First-principles data

delafossite CuAlO2 (R-3m), (11-20) slab, 10.0 Å slab; r2SCAN+D3(BJ); E_vac − E_VBM: 4.63 eV
trigonal BaSb2O6 (P-31m), electrons; r2SCAN with spin–orbit coupling; maximum PF/τ at 300 K: 2.8 ×10¹⁰ W/(m K² s); maximum PF/τ at 600 K: 7.7 ×10¹⁰ W/(m K² s); maximum PF/τ at 900 K: 14 ×10¹⁰ W/(m K² s)